DFT results

monoclinic AgCuO3 (space group Cc) was studied in DFT-r2SCAN, where its heat of formation equals -0.29 eV/atom. CaBe2P2 (space group P-3m1) was studied in DFT-r2SCAN, where its heat of formation equals -0.86 eV/atom.